DFT results

We ran r2SCAN meta-GGA on trigonal In3CuSi2 (P-3m1) and found that its formation energy is 0.07 eV/atom.

When trigonal Mo2WTaN4 (P-3m1) is calculated with DFT (PBEsol), the formation energy is -0.65 eV/atom.

When orthorhombic OsAs4 (C222_1) is calculated with r2SCAN meta-GGA, the formation energy is -0.12 eV/atom.

We ran LAK on tetragonal Ni2PtPdGe2 (P4mm) (1:1 superlattice) (remark: doubtful: it includes the strain energy of another functional's geometry) and found that its formation energy is -0.34 eV/atom.

We ran optB86b-vdW on orthorhombic BeHfSi (Pmmm) and found that its formation energy is -0.56 eV/atom.

We ran r²SCAN+rVV10 on triclinic C16H19BrO2S (P-1) and found that its formation energy is -0.14 eV/atom.

When Zr2Pd2Ga3 (C2/m) is calculated with r2SCAN meta-GGA, the formation energy is -0.70 eV/atom.

When orthorhombic Nb4Ta11B20 (Immm) is calculated with r2SCAN meta-GGA, the formation energy is -0.84 eV/atom.

When cubic PdMnCs2Br6 (Fm-3m) is calculated with r²SCAN+U+rVV10, the formation energy is -1.33 eV/atom.

We ran r2SCAN meta-GGA on trigonal Ta2SrBa3O9 (P-3m1) and found that its formation energy is -3.27 eV/atom.

When tetragonal ZnAu12Ag3 (P4/mmm) is calculated with r2SCAN meta-GGA, the formation energy is -0.08 eV/atom.

We ran r²SCAN+rVV10 on tetragonal SnCu2AgTe4 (I-42m) and found that its formation energy is -0.13 eV/atom.

We ran BEEF-vdW on orthorhombic In2La2BaSe7 (Pbam) and found that its formation energy is -1.47 eV/atom.

When Ag2ICl (I-42d) is calculated with r²SCAN+rVV10, the formation energy is -0.41 eV/atom.

We ran r2SCAN meta-GGA on monoclinic CdTl2K2F6 (C2/m) and found that its formation energy is -2.40 eV/atom.

We ran r²SCAN+rVV10 on Cs4CrS4 (P42/nmc) and found that its formation energy is -1.28 eV/atom.